Calculated properties

Formula; Space group; Functional; Result
Hg3SnSeTe3; P4/mmm, No. 123; LDA; "unit cell volume 212.0 Å³; number of atoms in the cell 8; volume per atom 26.50 Å³"
LuScIn2N4; R-3m; PBEsol; "volume of the unit cell (hexagonal axes) 297.0 Å³; number of atoms in the cell 24"
Ti4MoN4; I4/m, No. 87; r2SCAN; cell volume V (18 atoms) 187.0 Å³
ordered Sn0.5Ge0.5Se0.5Te0.5; Pmc21, No. 26; r²SCAN+rVV10; "unit-cell volume (8 atoms) 223.0 Å³; volume per atom 27.88 Å³"